| crystal | theory | remark | result |
|---|---|---|---|
| hexagonal BN(0001)/Si(111) junction | r2SCAN+rVV10 with HSE06 band edges | - | hole barrier from BN into Si -1.73 eV; electron barrier from Si into BN 2.67 eV |
| F-43m InP(111)A on R-3m RbErS2(0001), fit 3 | r2SCAN+rVV10 with HSE06 band edges | 4f levels left out | hole barrier from InP into RbErS$_2$ -1.02 eV; electron barrier from RbErS$_2$ into InP -2.80 eV |